Calculated properties

* K3OBr in Pm-3m: r2SCAN+rVV10 unit-cell volume 136.5 Å³, number of atoms in the cell 5
* Ga2ZnCa in Cmcm: PBEsol unit-cell volume 300.8 Å³, number of formula units Z 4, volume per atom 18.80 Å³